Simulation summary

DFT (PBEsol) run on tetragonal OSb3Y4 (P4/nmm, #129) finished: magnetic moment = 0.00 μB/formula unit
r2SCAN+rVV10 run on hexagonal I3NaY (P6_322, #182) finished: net moment m per formula unit = 0.00 μB